First-principles data

Zr2HfNbSe8 in C2/m, +2% biaxial strain in the (100) plane, other dimensions held | r2SCAN+rVV10 | frequency of the lowest Γ-point optical mode (negative values denote imaginary frequencies) 58.19 1/cm
L12 TaCo3, +1.6% biaxial strain in the (111) plane | r2SCAN | frequency of the lowest Γ-point optical mode (negative values denote imaginary frequencies) 166.5 1/cm
V2Ni2PtPd in Pmm2, -0.5% biaxial strain in the (100) plane | CHGNet 0.3.0 (machine-learned potential) | frequency of the lowest Γ-point optical mode (negative values denote imaginary frequencies) 35.08 1/cm
Ag2InSnSb2 in R3m, -0.75% uniaxial strain along [0001] | PBEsol | frequency of the lowest Γ-point optical mode (negative values denote imaginary frequencies) 34.79 1/cm
Ba2HfPtO6 in Fm-3m | PET-OMat-S (machine-learned potential) | frequency of the lowest Γ-point optical mode (negative values denote imaginary frequencies) 112.1 1/cm | mean κ_lat (T = 300 K) 7.020 W/(m·K) | average κ_L at 300 K (isotopically pure) 7.053 W/(m·K)
Ca3Cu4Si2 in C2/m | PBEsol | frequency of the lowest Γ-point optical mode (negative values denote imaginary frequencies) 75.37 1/cm
SrRuTeO6 in P312 | MACE-MPA-0 (machine-learned potential) | frequency of the lowest Γ-point optical mode (negative values denote imaginary frequencies) 110.5 1/cm
ordered Mg0.25Cd0.75S0.25Se0.75 in R3m, +1% biaxial strain in the (0001) plane | PBEsol | frequency of the lowest Γ-point optical mode (negative values denote imaginary frequencies) 29.20 1/cm